Calculated properties

Q: What does r2SCAN+rVV10 give for KAg2Zn2Cl7 [R32]?
A: The field gradient Vzz (K) is -1.40 ×10²¹ V/m², the field gradient's asymmetry (K) is 0.00, the quadrupole coupling size (K) is 2.05 MHz, the highest NQR line (K) is 1.02 MHz, the field gradient Vzz (Ag) is 15.5 ×10²¹ V/m² and the field gradient's asymmetry (Ag) is 0.00.